Computed values

Task: estimate the r2SCAN result for KCuH2 (C2/m).
Answer: cell volume (Z = 4) 251.2 Å³ and volume per atom 15.70 Å³

Q: What does PBE give for SnSiC2 (P-4m2)?
A: The volume of the unit cell is 52.74 Å³ and the number of formula units Z is 1.